According to r2SCAN, Sc3Mn2Si3 (Cmcm) has an E_hull of 2 meV/atom, an energy of cohesion of 4.79 eV atom⁻¹, a density of states at the Fermi energy of 0.61 per eV per atom, a Sommerfeld parameter γ from the bare DOS at EF of 11.44 mJ/(mol K²) and a crystallographic density Dx of 4.04 g/cm3.
At the r2SCAN level, monoclinic AlLa8Zn2 (C2/m, #12) shows an E_hull of 44 meV/atom, an energy of cohesion of 3.63 eV atom⁻¹, a density of states at the Fermi energy of 0.96 per eV per atom, a Sommerfeld parameter γ from the bare DOS at EF of 25.0 mJ/(mol K²) and a crystallographic density Dx of 6.06 g/cm3.
According to r2SCAN+rVV10, cubic La3Sb (Pm-3m, #221) has an E_hull of 73 meV/atom, an energy of cohesion of 4.62 eV atom⁻¹, a density of states at the Fermi energy of 1.11 per eV per atom, a Sommerfeld parameter γ from the bare DOS at EF of 10.48 mJ/(mol K²), a crystallographic density Dx of 7.28 g/cm3 and a DFT+SOC formation energy of -0.743 eV atom⁻¹.
According to r2SCAN, tetragonal MnPd14Ta (P4/mmm, #123) has an E_hull of 27 meV/atom, an energy of cohesion of 4.54 eV atom⁻¹, a density of states at the Fermi energy of 0.78 per eV per atom, a Sommerfeld parameter γ from the bare DOS at EF of 29.3 mJ/(mol K²), a crystallographic density Dx of 11.94 g/cm3 and a DFT+SOC formation energy of -0.255 eV atom⁻¹.
At the r2SCAN level, LaScPt2 (R-3m) shows an E_hull of 84 meV/atom, an energy of cohesion of 6.04 eV atom⁻¹, a density of states at the Fermi energy of 0.63 per eV per atom, a Sommerfeld parameter γ from the bare DOS at EF of 5.96 mJ/(mol K²), a crystallographic density Dx of 10.63 g/cm3 and a DFT+SOC formation energy of -1.183 eV atom⁻¹.
At the r2SCAN level, triclinic MoTa2Ti3 (P-1, #2) shows an E_hull of 78 meV/atom, an energy of cohesion of 5.93 eV atom⁻¹, a density of states at the Fermi energy of 1.28 per eV per atom, a Sommerfeld parameter γ from the bare DOS at EF of 18.06 mJ/(mol K²), a crystallographic density Dx of 9.76 g/cm3 and a DFT+SOC formation energy of -0.005 eV atom⁻¹.
At the r2SCAN level, tetragonal In2IrPd (P4/mmm, #123) shows an E_hull of 35 meV/atom, an energy of cohesion of 4.37 eV atom⁻¹, a density of states at the Fermi energy of 0.22 per eV per atom, a Sommerfeld parameter γ from the bare DOS at EF of 2.04 mJ/(mol K²), a crystallographic density Dx of 12.83 g/cm3 and a DFT+SOC formation energy of -0.350 eV atom⁻¹.
At the r2SCAN level, rhombohedral Fe5NiO8 (R-3m, #166) shows an E_hull of 0.0 meV/atom, an energy of cohesion of 5.24 eV atom⁻¹, a density of states at the Fermi energy of 0.35 per eV per atom, a Sommerfeld parameter γ from the bare DOS at EF of 11.6 mJ/(mol K²) and a crystallographic density Dx of 5.35 g/cm3.